L12 ZrIr3; r2SCAN meta-GGA; unit cell volume 61.96 Å³; number of atoms in the cell 4; volume per atom 15.49 Å³
ordered Cd0.5Zn0.5Te in P3m1; PET-OMAD-S (machine-learned potential); unit cell volume 373.0 Å³; number of atoms in the cell 12
CrGeN2 in P6_3/mmc; DFT (PBEsol); unit cell volume (8 atoms) 79.81 Å³
GeO2 (germanium dioxide) in I-4m2; DFT (PBE); unit cell volume (Z = 8) 421.9 Å³
MgIn2Te4 (magnesium indium telluride) in I-4; r2SCAN+rVV10; unit cell volume 492.5 Å³; number of formula units Z 2; volume per atom 35.18 Å³
Ba5NiBi2 in Pbam; r2SCAN+rVV10; unit cell volume 644.3 Å³; number of atoms in the cell 16
Y2ZnMn4Te4O24 in P-1; r2SCAN+U; unit cell volume 414.4 Å³; number of formula units Z 1; volume per atom 11.84 Å³
alpha-germanium selenide in Pnma; r2SCAN+rVV10; unit cell volume (Z = 4) 187.6 Å³